crystal	space group	case	functional	remark	magnetic moment per atom [μB per atom]
orthorhombic In₂Eu₃P₄	Pnnm	-	revPBE+D3	-	2.33
ScIn3S6	R3	-	r²SCAN+rVV10	-	0.00
Fe2Al	I4/mmm	(110) surface, 10.1 Å film	LDA	-	1.38
ScTaGe4	Amm2	-	r2SCAN	-	0.00
Sm3Co2Ge3	Cmcm	-	r2SCAN	4f moments left out	0.00
tetragonal InFe₂Si	P4/mmm	spins ferromagnetic	HSE06	-	0.98
monoclinic ZnCo₂	C2/m	-	r2SCAN	-	1.10
tetragonal TaGdNaKO₅ (1 0 0)	P4/nmm	5.6 Å film	HSE06	-	0.78
Sr-åkermanite (MgSr₂Si₂O₇)	-	-	r2SCAN	-	0.00
tetragonal AlIn₂As₃	I-4m2	-	r²SCAN+rVV10	-	0.00
orthorhombic UFeKS₃	Cmcm	-	r2SCAN	-	0.17
Nb2W3Mo4	I4/mmm	-	r2SCAN	-	0.00
orthorhombic CrN	Immm	-	r2SCAN	-	0.00
monoclinic GdLiO₂	P2₁/c	-	r2SCAN	-	0.00
orthorhombic CuPt₆Ti₅	Immm	-	r2SCAN	-	0.00
CeMnAl2	Cmcm	-	r2SCAN	-	0.00